At the DFT-r2SCAN level, PtNa$_2$H$_4$ (I4/mmm, #139) shows a sum of the elastic compliance constants s$_{11}$ and s$_{12}$ at 0 K of 18.5 1/TPa, an elastic compliance constant s$_{13}$ at T = 0 K of -4.10 1/TPa and an elastic compliance constant s$_{33}$ at T = 0 K of 23.2 1/TPa.
According to DFT-r2SCAN, strontium diazenide (SrN$_2$) (I4/mmm, #139) has a sum of the elastic compliance constants s$_{11}$ and s$_{12}$ at 0 K of 6.17 1/TPa, an elastic compliance constant s$_{13}$ at T = 0 K of -0.42 1/TPa and an elastic compliance constant s$_{33}$ at T = 0 K of 3.80 1/TPa.